crystal & space group & theory & unit cell volume (hexagonal axes) [Å³] & number of atoms in the cell \\
\hline
Li3Ag2B2 & No. 166 & r²SCAN+rVV10 & 270.7 & 21 \\